Calculations on SrCa2N [Imma] with r²SCAN yield a unit cell volume (16 atoms) of 474.7 Å³ and a volume per atom of 29.67 Å³.
Calculations on PbZrSe2S [Cm] with rev-vdW-DF2 yield a unit-cell volume of 265.5 Å³ and a number of formula units Z of 2.
Calculations on LiLa<sub>2</sub>C<sub>3</sub>O<sub>9</sub>F [P-6m2] with vdW-DF2 yield a volume of the unit cell of 202.0 Å³ and a number of atoms in the cell of 16.
Calculations on Nb<sub>5</sub>W<sub>2</sub> [R-3m] with r²SCAN yield a conventional cell volume (hexagonal axes) of 362.7 Å³ and a number of formula units Z of 3.
Calculations on potassium azide [R-3m] with vdW-DF-cx yield a volume of the unit cell (hexagonal axes) of 244.5 Å³, a number of atoms in the cell of 12 and a volume per atom of 20.38 Å³.
With r²SCAN, we obtain for strontium oxide [P6<sub>3</sub>/mmc] a unit cell volume of 67.66 Å³, a number of formula units Z of 2 and a volume per atom of 16.91 Å³.
With r²SCAN, we obtain for CaCu<sub>4</sub>P<sub>2</sub> [R-3m] a unit cell volume (hexagonal axes) of 309.1 Å³ and a number of formula units Z of 3.
With r²SCAN, we obtain for ScRh<sub>2</sub>Ge<sub>2</sub> [I4/mmm] a unit cell volume of 165.7 Å³ and a number of formula units Z of 2.
Calculations on Sn<sub>5</sub>SSe<sub>2</sub>Te<sub>2</sub> [R-3m] with PET-OMat-S (machine-learned potential) yield a volume of the conventional unit cell (hexagonal axes, 30 atoms) of 872.2 Å³ and a volume per atom of 29.07 Å³.
Calculations on MnW16ReS36 [Pm] with r2SCAN+rVV10 yield a unit cell volume of 975.2 Å³ and a number of formula units Z of 1.
With PET-OMat-S (machine-learned potential), we obtain for Y<sub>2</sub>HgP<sub>2</sub>Br<sub>2</sub> [R3m] a conventional cell volume (hexagonal axes, Z = 6) of 1275 Å³.
With r2SCAN+D3(BJ), we obtain for CdI2-type tin diselenide a volume of the unit cell of 78.88 Å³ and a number of formula units Z of 1.
With HSE06, we obtain for Ba2Pd6GaAs [R-3m] a unit cell volume (hexagonal axes, Z = 3) of 662.8 Å³.
With HISS, we obtain for Pb3Si2Ge [Cm] a volume of the conventional unit cell of 351.1 Å³, a number of atoms in the cell of 12 and a volume per atom of 29.26 Å³.
With HSE06, we obtain for MgCdBe<sub>2</sub>Te<sub>4</sub> [P3m1] a unit cell volume of 224.6 Å³ and a number of formula units Z of 1.
With GGA-PBEsol, we obtain for BaNCSCl [P2<sub>1</sub>/m] a cell volume (10 atoms) of 226.3 Å³ and a volume per atom of 22.63 Å³.
With B3LYP, we obtain for tetragonal strontium carbide [I4/mmm] a volume of the unit cell of 118.2 Å³, a number of atoms in the cell of 6 and a volume per atom of 19.70 Å³.
Calculations on Pt2HgTe3 [P-3m1] with r²SCAN yield a cell volume V of 305.0 Å³ and a number of atoms in the cell of 12.
Calculations on (POCl3)(P4O9) [Cm] with r2SCAN+D4 yield a volume of the conventional unit cell (36 atoms) of 636.8 Å³.
Calculations on Sn<sub>3</sub>InO [Cmcm] with MACE-MPA-0 (machine-learned potential) yield a unit cell volume (Z = 4) of 473.5 Å³ and a volume per atom of 23.67 Å³.
With SevenNet-l3i5 (machine-learned potential), we obtain for WTaC<sub>2</sub> [P-3m1] a unit-cell volume of 130.6 Å³ and a number of formula units Z of 3.
Calculations on MgRuB [Fddd] with r²SCAN yield a cell volume V (48 atoms) of 625.9 Å³ and a volume per atom of 13.04 Å³.
Calculations on HfZr3O8 [P-4m2] with GGA-PBE yield a unit cell volume of 137.9 Å³ and a number of formula units Z of 1.
Calculations on wurtzite indium antimonide [P6<sub>3</sub>mc] with SevenNet-0 (machine-learned potential) yield a cell volume of 146.2 Å³, a number of formula units Z of 2 and a volume per atom of 36.55 Å³.